Simulation summary

r2SCAN meta-GGA predicts that ordered MnGa0.5Al0.5 in Pmmm has an energy above the convex hull of 0.0 meV atom⁻¹, an energy of cohesion of 3.51 eV per atom, a density of states at the Fermi energy of 0.33 per eV per atom, a bare linear specific-heat coefficient γb of 1.56 mJ/(mol K²) and a volumetric mass density of 6.13 g/cm^3.
r2SCAN meta-GGA predicts that Nb2PtGa in P4/mmm has an energy above the convex hull of 91 meV atom⁻¹, an energy of cohesion of 5.86 eV per atom, a density of states at the Fermi energy of 0.73 per eV per atom, a bare linear specific-heat coefficient γb of 6.88 mJ/(mol K²), a volumetric mass density of 11.5 g/cm^3 and a formation energy with SOC of -0.513 eV per atom.
r2SCAN meta-GGA gives Sr2LaAu2 in P4/mbm an energy above the convex hull of 69 meV atom⁻¹, an energy of cohesion of 3.52 eV per atom, a density of states at the Fermi energy of 0.89 per eV per atom, a bare linear specific-heat coefficient γb of 10.50 mJ/(mol K²), a volumetric mass density of 7.52 g/cm^3 and a formation energy with SOC of -0.656 eV per atom.
r2SCAN meta-GGA gives Ta2NiPt in P4mm an energy above the convex hull of 24 meV atom⁻¹, an energy of cohesion of 7.04 eV per atom, a density of states at the Fermi energy of 0.43 per eV per atom, a bare linear specific-heat coefficient γb of 4.08 mJ/(mol K²), a volumetric mass density of 16.49 g/cm^3 and a formation energy with SOC of -0.475 eV per atom.
r2SCAN meta-GGA predicts that V5Mo2Al2 in P-1 has an energy above the convex hull of 113 meV atom⁻¹, an energy of cohesion of 4.79 eV per atom, a density of states at the Fermi energy of 0.82 per eV per atom, a bare linear specific-heat coefficient γb of 17.46 mJ/(mol K²) and a volumetric mass density of 6.52 g/cm^3.
r2SCAN meta-GGA gives SrIr4SnP2 in P4/mmm an energy above the convex hull of 60 meV atom⁻¹, an energy of cohesion of 5.69 eV per atom, a density of states at the Fermi energy of 0.32 per eV per atom, a bare linear specific-heat coefficient γb of 6.00 mJ/(mol K²), a volumetric mass density of 11.64 g/cm^3 and a formation energy with SOC of -0.623 eV per atom.
r2SCAN meta-GGA predicts that CaYAu2 in P4/mmm has an energy above the convex hull of 37 meV atom⁻¹, an energy of cohesion of 4.13 eV per atom, a density of states at the Fermi energy of 0.63 per eV per atom, a bare linear specific-heat coefficient γb of 5.92 mJ/(mol K²), a volumetric mass density of 9.42 g/cm^3 and a formation energy with SOC of -0.889 eV per atom.
r2SCAN meta-GGA predicts that Li3Rh2PaS6 in C2/m has an energy above the convex hull of 68 meV atom⁻¹, an energy of cohesion of 4.56 eV per atom, a density of states at the Fermi energy of 0.22 per eV per atom, a bare linear specific-heat coefficient γb of 6.2 mJ/(mol K²), a volumetric mass density of 5.25 g/cm^3 and a formation energy with SOC of -1.254 eV per atom.
r2SCAN meta-GGA predicts that Ba2CaPt4Zn3 in P-4m2 has an energy above the convex hull of 77 meV atom⁻¹, an energy of cohesion of 4.06 eV per atom, a density of states at the Fermi energy of 0.44 per eV per atom, a bare linear specific-heat coefficient γb of 10.4 mJ/(mol K²), a volumetric mass density of 9.71 g/cm^3 and a formation energy with SOC of -0.695 eV per atom.
r2SCAN meta-GGA predicts that BaFe2C2 in I4/mmm has an energy above the convex hull of 161 meV atom⁻¹, an energy of cohesion of 5.24 eV per atom, a density of states at the Fermi energy of 0.44 per eV per atom, a bare linear specific-heat coefficient γb of 5.15 mJ/(mol K²) and a volumetric mass density of 6.41 g/cm^3.
r2SCAN meta-GGA predicts that TbZn2 in Imma has an energy above the convex hull of 0.0 meV atom⁻¹, a density of states at the Fermi energy of 0.57 per eV per atom, a bare linear specific-heat coefficient γb of 4.05 mJ/(mol K²) and a volumetric mass density of 8.12 g/cm^3.
r2SCAN+U gives Mn2MoO6 in P42/mnm an energy above the convex hull of 41 meV atom⁻¹, a density of states at the Fermi energy of 0.18 per eV per atom, a bare linear specific-heat coefficient γb of 3.78 mJ/(mol K²) and a volumetric mass density of 5.39 g/cm^3.
r2SCAN meta-GGA predicts that NiPtSi in P4/nmm has an energy above the convex hull of 0.0 meV atom⁻¹, an energy of cohesion of 5.66 eV per atom, a density of states at the Fermi energy of 0.11 per eV per atom, a bare linear specific-heat coefficient γb of 0.75 mJ/(mol K²), a volumetric mass density of 12.35 g/cm^3 and a formation energy with SOC of -0.633 eV per atom.
r2SCAN meta-GGA predicts that HfCo5Al4 in P4/mmm has an energy above the convex hull of 78 meV atom⁻¹, an energy of cohesion of 4.90 eV per atom, a density of states at the Fermi energy of 0.26 per eV per atom, a bare linear specific-heat coefficient γb of 6.2 mJ/(mol K²), a volumetric mass density of 7.81 g/cm^3 and a formation energy with SOC of -0.468 eV per atom.
r2SCAN meta-GGA gives ZrPd6Au2 in P42/mnm an energy above the convex hull of 0.0 meV atom⁻¹, an energy of cohesion of 4.59 eV per atom, a density of states at the Fermi energy of 0.38 per eV per atom, a bare linear specific-heat coefficient γb of 7.92 mJ/(mol K²), a volumetric mass density of 12.98 g/cm^3 and a formation energy with SOC of -0.470 eV per atom.
r2SCAN meta-GGA predicts that Na2Pd3In in R-3m has an energy above the convex hull of 23 meV atom⁻¹, an energy of cohesion of 3.18 eV per atom, a density of states at the Fermi energy of 0.34 per eV per atom, a bare linear specific-heat coefficient γb of 4.86 mJ/(mol K²) and a volumetric mass density of 6.93 g/cm^3.
r2SCAN meta-GGA predicts that Pd7Cu2Ag3 in Fmmm has an energy above the convex hull of 42 meV atom⁻¹, an energy of cohesion of 3.80 eV per atom, a density of states at the Fermi energy of 0.51 per eV per atom, a bare linear specific-heat coefficient γb of 14.4 mJ/(mol K²) and a volumetric mass density of 11.07 g/cm^3.
r2SCAN meta-GGA gives Ca2Ir4Ga3Sn in P-4m2 an energy above the convex hull of 28 meV atom⁻¹, an energy of cohesion of 5.05 eV per atom, a density of states at the Fermi energy of 0.40 per eV per atom, a bare linear specific-heat coefficient γb of 9.3 mJ/(mol K²), a volumetric mass density of 10.28 g/cm^3 and a formation energy with SOC of -0.580 eV per atom.
r2SCAN meta-GGA gives Fe5NiIr4 in P4/mmm an energy above the convex hull of 32 meV atom⁻¹, an energy of cohesion of 5.80 eV per atom, a density of states at the Fermi energy of 0.37 per eV per atom, a bare linear specific-heat coefficient γb of 8.8 mJ/(mol K²), a volumetric mass density of 14.14 g/cm^3 and a formation energy with SOC of -0.148 eV per atom.
r2SCAN+U gives Mn6VO12 in R-3 an energy above the convex hull of 92 meV atom⁻¹, a density of states at the Fermi energy of 0.30 per eV per atom, a bare linear specific-heat coefficient γb of 13.3 mJ/(mol K²) and a volumetric mass density of 5.06 g/cm^3.
r2SCAN meta-GGA gives Sr2Pt4Sn3Ge in P-4m2 an energy above the convex hull of 38 meV atom⁻¹, an energy of cohesion of 4.82 eV per atom, a density of states at the Fermi energy of 0.43 per eV per atom, a bare linear specific-heat coefficient γb of 10.1 mJ/(mol K²), a volumetric mass density of 10.25 g/cm^3 and a formation energy with SOC of -0.794 eV per atom.
r2SCAN meta-GGA gives Sc2Ni3Ru in R-3m an energy above the convex hull of 19 meV atom⁻¹, an energy of cohesion of 5.17 eV per atom, a density of states at the Fermi energy of 0.87 per eV per atom, a bare linear specific-heat coefficient γb of 12.24 mJ/(mol K²) and a volumetric mass density of 7.22 g/cm^3.
r2SCAN meta-GGA predicts that Y2Ti4Al3N3 in C2/c has an energy above the convex hull of 0.0 meV atom⁻¹, an energy of cohesion of 5.63 eV per atom, a density of states at the Fermi energy of 0.50 per eV per atom, a bare linear specific-heat coefficient γb of 14.0 mJ/(mol K²) and a volumetric mass density of 4.59 g/cm^3.
r2SCAN meta-GGA predicts that Sc2MgSn in P4/mmm has an energy above the convex hull of 40 meV atom⁻¹, an energy of cohesion of 3.73 eV per atom, a density of states at the Fermi energy of 0.56 per eV per atom, a bare linear specific-heat coefficient γb of 5.24 mJ/(mol K²), a volumetric mass density of 4.34 g/cm^3 and a formation energy with SOC of -0.473 eV per atom.